Computed values

Sr2TiO3F2 (space group No. 129), oxygen vacancy (V_O), crystallographic site 4f, (x, y, z) = (0.75, 0.25, 0.29); r2SCAN with HSE06 band edges (remark: further charges may be stable); zero phonon line (hole capture at charge +1) 2.48 eV; relaxation energy (hole capture at charge +1) 1.13 eV; mean phonon energy (hole capture at charge +1) 59 meV; lower bound on the Huang Rhys factor (hole capture at charge +1) 19.1; classical barrier to nonradiative capture (hole capture at charge +1) 0.40 eV; emission peak if radiative (hole capture at charge +1) 1.35 eV
RbGaCr2O8 (space group No. 12), native oxygen interstitial (O_i); r2SCAN with HSE06 band edges (remark: further charges may be stable); zero phonon line (electron capture at charge +1) 2.05 eV; relaxation energy (electron capture at charge +1) 1.08 eV; emission peak if radiative (electron capture at charge +1) 0.97 eV; emission width at 300 K (electron capture at charge +1) 0.72 eV
Cu2BeSiS4 (space group No. 121), silicon vacancy (V_Si); r2SCAN with HSE06 band edges (remark: further charges may be stable); zero phonon line (hole capture at charge -2) 1.39 eV; relaxation energy (hole capture at charge -2) 0.14 eV; emission peak if radiative (hole capture at charge -2) 1.25 eV; emission width at 300 K (hole capture at charge -2) 0.20 eV
Cu3TaTe4 (space group P-43m), Fe on Ta's site; r2SCAN+rVV10 with HSE06 band edges; zero phonon line (electron capture at charge 0) 0.94 eV; relaxation energy (electron capture at charge 0) 0.05 eV; emission peak if radiative (electron capture at charge 0) 0.89 eV; emission width at 300 K (electron capture at charge 0) 0.12 eV